Computed values

Cu2BaSiSeS3 in P1, no. 1
functional: r²SCAN
maximum Pockels coefficient r_max: 3.26 pm/V
largest EO figure of merit n³r: 42.5 pm/V
maximum electro-optic figure of merit n³r/ε (ε along the field): 4.29 pm/V

Al4CaSrO8 in Imm2, no. 44
functional: r²SCAN
maximum Pockels coefficient r_max: 1.20 pm/V
largest EO figure of merit n³r: 5.70 pm/V
maximum electro-optic figure of merit n³r/ε (ε along the field): 0.54 pm/V

β-SeO2 in Pmc21, no. 26
functional: r2SCAN and r2SCAN+rVV10
maximum Pockels coefficient r_max: 11.4 pm/V
largest EO figure of merit n³r: 87.6 pm/V
maximum electro-optic figure of merit n³r/ε (ε along the field): 10.2 pm/V

ZnAg2SiS4 in Pc, no. 7
functional: r²SCAN
maximum Pockels coefficient r_max: 2.83 pm/V
largest EO figure of merit n³r: 41.3 pm/V
maximum electro-optic figure of merit n³r/ε (ε along the field): 4.79 pm/V